{"compound": "Hf3VS4Se4", "space_group": "P-3m1, No. 164", "method": "r²SCAN+D3(BJ)", "conventional cell volume [Å³]": 270.7, "number of formula units Z": 1}
{"compound": "SrIn2As2", "space_group": "P63/mmc, No. 194", "method": "BEEF-vdW", "conventional cell volume (Z = 2) [Å³]": 300.9, "volume per atom [Å³]": 30.09}
{"compound": "Rb2AuGaCl6", "space_group": "Fm-3m, No. 225", "method": "r²SCAN+rVV10", "conventional cell volume [Å³]": 1023, "number of atoms in the cell": 40}
{"compound": "C5H8NO3PS", "space_group": "P21/c, No. 14", "method": "rVV10", "conventional cell volume (76 atoms) [Å³]": 771.9}
{"compound": "LiAg2Al", "space_group": "Fm-3m, No. 225", "method": "rSCAN", "conventional cell volume (16 atoms) [Å³]": 248.5}
{"compound": "TiTaO4", "space_group": "Cmmm, No. 65", "method": "GGA-PBEsol", "conventional cell volume (Z = 2) [Å³]": 133.5, "volume per atom [Å³]": 11.13}
{"compound": "Ni5AuIn2", "space_group": "I4/mmm, No. 139", "method": "r²SCAN", "conventional cell volume [Å³]": 217.2, "number of atoms in the cell": 16}
{"compound": "rock-salt NbC", "method": "MACE-MPA-0 (machine-learned potential)", "conventional cell volume (Z = 4) [Å³]": 91.27}
{"compound": "Ti2N2O", "space_group": "C2/m, No. 12", "method": "HSE", "conventional cell volume (Z = 4) [Å³]": 215.6}
{"compound": "Au3Ag", "space_group": "P-6m2, No. 187", "method": "r²SCAN", "conventional cell volume (Z = 1) [Å³]": 70.21}
{"compound": "Cs2Mo3P3", "space_group": "P-6m2, No. 187", "method": "r²SCAN+rVV10", "conventional cell volume (Z = 2) [Å³]": 418.6}
{"compound": "Au2RuTe3", "space_group": "Pm, No. 6", "method": "r²SCAN+rVV10", "conventional cell volume (Z = 13) [Å³]": 1765, "volume per atom [Å³]": 22.63}